Simulation summary

At the r2SCAN+rVV10 level, Sc6SbS5 (space group No. 12) shows a total spin moment of 0.00 μB/formula unit.

At the HSEsol level, defect chalcopyrite zinc gallium telluride shows a total spin moment per formula unit of 0.00 μB.

At the PBE+D3 level, MoPt2-type VPt2 (space group No. 71) shows a total spin moment of 0.00 μB/formula unit.

According to r²SCAN, MnFe2Ir (space group Amm2) has a total magnetic moment per formula unit of 10.01 μB.

At the r2SCAN+rVV10 level, Ba2MgMoO6 (space group Fm-3m) shows a net magnetic moment of 0.00 μB per formula unit.

At the r²SCAN level, Ca2Pd (space group No. 189) shows a magnetic moment per formula unit of 0.00 μB.

At the revTPSS level, Mn2OsC6As6 (space group No. 162) (remark: another spin order may be lower) shows a total spin moment of 10.00 μB/formula unit.

According to r²SCAN, Sc2MgGa2 (space group No. 127) has a magnetic moment of 0.00 μB/formula unit.

At the r2SCAN+U level, iron oxyfluoride (space group No. 187) shows a magnetic moment of 0.00 μB/formula unit.

At the GGA-PBE level, Li2AuBi (space group No. 216) shows a net moment of 0.00 μB/formula unit.

At the GGA-PBEsol level, NaLiY2O4 (space group No. 5) shows a magnetic moment per formula unit of 0.00 μB.

At the GGA-PBEsol level, Ba2CuSe3 (space group No. 174) (remark: another spin order may be lower) shows a total spin moment of 0.81 μB/formula unit.

According to r²SCAN, L21 Co2FeGe has a magnetic moment per formula unit of 6.0 μB.

According to r²SCAN, Zr6ZnGa3 (space group No. 38) has a total magnetic moment of 0.00 μB per formula unit.

According to r2SCAN+U, cadmium manganite (space group No. 88) has a magnetic moment of 8.00 μB/formula unit.

At the GGA-PBE level, half-Heusler DyNiSb (remark: other calculations of this phase find no net moment) shows a total magnetic moment of 4.97 μB per formula unit.